Computed values

At the r2SCAN+rVV10 level, Cs8I4Br3 (space group C2/m) shows an electron count per formula unit in the interstitial region of 0.40.